| formula | symmetry | system | theory | remark | result |
|---|---|---|---|---|---|
| Pb₂Ti₃O₈ | Cm | - | r2SCAN | - | density 7.18 g/cm³; energy above competing phases 49 meV/atom; cohesive energy 5.94 eV/atom |
| Ba2CoIr3O12 | C2/m | - | r²SCAN+U | metallic, and in good metals electrons carry most of the heat | bulk over shear modulus 1.75; longitudinal sound speed 5.12 km/s; transverse sound speed 2.92 km/s; mean sound speed 3.24 km/s; Debye temperature 406 K; minimum lattice thermal conductivity 1.1 W/(m K) |
| Mg2PtSi | P63/mmc | - | r²SCAN+SOC | The undoped crystal's own electrons and holes change the coefficient by 10 μV/K or more up to 10²¹ per cm³ at 300 K, up to 10²¹ at 600 K and up to 10²¹ at 900 K, and the second set's often at heavier doping and lower temperature too. Those values hang on the overlap, and on giving electrons and holes the same relaxation time | undoped conductivity over relaxation time (a, 300 K) 530 ×10¹⁸ per Ω m s; undoped conductivity over relaxation time (a, 600 K) 530 ×10¹⁸ per Ω m s; undoped conductivity over relaxation time (a, 900 K) 530 ×10¹⁸ per Ω m s; undoped conductivity over relaxation time (c, 300 K) 80 ×10¹⁸ per Ω m s; undoped conductivity over relaxation time (c, 600 K) 82 ×10¹⁸ per Ω m s; undoped conductivity over relaxation time (c, 900 K) 87 ×10¹⁸ per Ω m s |
| Sr2Pd4AuSn3 | P-4m2 | - | r2SCAN | - | states at Fermi level with spin-orbit coupling 0.46 per eV per atom |
| In₄Al₃P₄As₃ | Cm | substitutional silicon impurity at the arsenic site (SiAs) (site 2 of 3), 1 of 9 replaced | r2SCAN | - | substitution energy 1.87 eV |
| Dy₃GaS₆ | Cmc2₁ | - | r2SCAN | - | rms displacement along one axis at 0 K (Dy) 0.035 Å; rms displacement along one axis at 0 K (Ga) 0.043 Å; rms displacement along one axis at 0 K (S) 0.050 Å |
| Ba₂BiNpO₆ | C2/m | - | r²SCAN shifted to the HSE06 gap | - | refractive index at 589 nm (at 20° from a) 2.21; refractive index at 589 nm (along b) 2.24; refractive index at 589 nm (at 15° from c) 2.25 |
| SrPdGaGe2 | I-4m2 | - | r2SCAN | - | permittivity at 633 nm (ε1) 1.2; permittivity at 633 nm (ε2) 20 |
| PdPt₇Bi₂Sb₂ | I4/mmm | - | r2SCAN | - | mean Bader basin volume (Pd) 14.1 Å³; mean Bader basin volume (Pt) 20.2 Å³; mean Bader basin volume (Bi) 24.2 Å³; mean Bader basin volume (Sb) 23.3 Å³ |
| TaSeS | R3m | - | r²SCAN+rVV10 | - | magnetisation 0.13 T; spin polarisation at Fermi level -46 % |
| MoS2 | P63/mmc | N on S's site, in the growth that favours it most | r²SCAN+rVV10 with HSE06 band edges | The perfect crystal gains by a distortion that a defect or a carrier set off in another calculation, so it is probably unstable at 0 K, and these numbers are for the undistorted form | formation energy with Fermi level in mid gap 1.36 eV |
| La2Cu2Au3 | Cmcm | - | r2SCAN | - | volume 21.8 Å³/atom |
| monoclinic gallia | - | fluorine–fluorine complex (FO–FO) | PBE0 | - | binding energy (positive if they attract) (F_O(+1) + F_O(+1) → F_O–F_O(+2)) -0.26 eV |
| ScTi₂N₃ | Immm | - | r2SCAN | - | wavelength (dip in reflectance) 500 nm; reflectance (dip in reflectance) 10 % |
| lithium hexafluorobismuthate | R3̄ | - | r2SCAN | - | gap slope with pressure -11.7 meV/GPa; calculated gap slope with log volume 0.21 eV; calculated least direct gap slope with log volume -0.17 eV; hydrostatic bulk modulus 18.1 GPa |
| Cu8O7 | Cm | - | r2SCAN | - | nearest neighbours (Cu–O) 1.84 Å |